Calculated properties

We ran r²SCAN on La4RuZn [#216] and found that its plasma frequency ω_p is 1.56 eV, its √⟨v_F²⟩ is 1.58 ×10⁵ m/s and its product of electrical resistivity ρ and carrier mean free path λ is 34.1 ×10⁻¹⁶ Ω m².
We ran r²SCAN+rVV10 on Eu11Zn6As12 [#12] and found that its plasma frequency ω_p is 0.70 eV, its √⟨v_F²⟩ is 1.57 ×10⁵ m/s, its product of electrical resistivity ρ and carrier mean free path λ is 179 ×10⁻¹⁶ Ω m², its minimum unscreened plasma frequency is 0.53 eV, its ω_p,max is 0.86 eV and its resistivity–mean free path product along the best axis is 129 ×10⁻¹⁶ Ω m².